Simulation summary

tetragonal MgCrO2 [P4/mmm] by MACE-MPA-0 (machine-learned potential) (remark: not the ground state) → volume of the conventional unit cell 42.00 Å³, number of formula units Z 1